Computed values

Task: estimate the mBEEF result for D022 Pd3Nb.
Answer: unit-cell volume (Z = 2) 120.0 Å³

Task: estimate the r2SCAN+rVV10 result for rhombohedral ThSc3Rb3Te8 (No. 166).
Answer: unit-cell volume (hexagonal axes, 45 atoms) 1637 Å³

Task: estimate the MACE-MPA-0 (machine-learned potential) result for tetragonal Al2ZnTi3 (No. 123).
Answer: unit-cell volume (Z = 1) 95.68 Å³ and volume per atom 15.95 Å³

Q: What does DFT (r2SCAN) give for W5Mo4Re3C12 (P4/mmm)?
A: The unit-cell volume is 290.6 Å³, the number of formula units Z is 1 and the volume per atom is 12.11 Å³.

Task: estimate the DFT (PBEsol) result for ZrHf3Si4 (Pmmm).
Answer: unit-cell volume 136.9 Å³, number of atoms in the cell 8 and volume per atom 17.12 Å³

Q: What does DFT (r2SCAN) give for tetragonal BiGa4AgRh2Ni3 (No. 129)?
A: The unit-cell volume (22 atoms) is 319.9 Å³ and the volume per atom is 14.54 Å³.

Q: What does DFT (PBEsol) give for hexagonal BeCsSb (No. 187)?
A: The unit-cell volume is 92.28 Å³ and the number of atoms in the cell is 3.

Q: What does DFT (PBEsol) give for Zr4RhPdP2 (Pm)?
A: The unit-cell volume is 140.4 Å³ and the number of atoms in the cell is 8.